First-principles data

r2SCAN meta-GGA gives Mg3MnCo2 [No. 227] an energy above the convex hull of 102 meV atom⁻¹, a cohesive energy E_c of 2.94 eV/atom, a N(E_F) of 0.64 per eV per atom, a γ_bare of 9.00 mJ/(mol K²) and a calculated density of 4.27 g/cm³.